PBEsol predicts that CaAlIn5 (space group P4/mmm) has a density of electronic states g(E) within roughly 0.2 eV on either side of the Fermi level of 0.358 states/eV per atom, a modulus of rigidity (Hill average) of 14.32 GPa, a Hill-averaged Young's modulus of 38.86 GPa, a c11 of 69.43 GPa, a c12 of 28.91 GPa and a c13 of 37.78 GPa.

r²SCAN+U predicts that ZnMnCr2F8 (space group C2/m) has an rms displacement u_rms of Cr along [100] at T = 298 K of 0.100 Å, an rms displacement u_rms of Cr along [010] at T = 298 K of 0.086 Å, an rms displacement of Cr along c at 298 K of 0.086 Å, an rms displacement u_rms of F along [100] at T = 298 K of 0.127 Å, an rms displacement u_rms of F along [010] at T = 298 K of 0.130 Å and an rms displacement of F along c at 298 K of 0.109 Å.

r²SCAN+DMFT at 600 K with a fixed double counting predicts that Fe7Al (space group Im-3m) (double counting: fixed, kelvin: 600) has a minimum of the magnetic-ion character at the VBM and at the CBM (DMFT, 0 if gapless or if the gap is set by a wide band) of 0.00 %.

r2SCAN predicts that La2PtZn3 (space group Pmm2) has a shear modulus of elasticity of 19.5 GPa, a Young's modulus of 53.5 GPa, a Poisson's coefficient ν of 0.37, a crystal density of 8.16 g/cm³, a bulk modulus B of 67.4 GPa and a universal elastic anisotropy index of 0.49.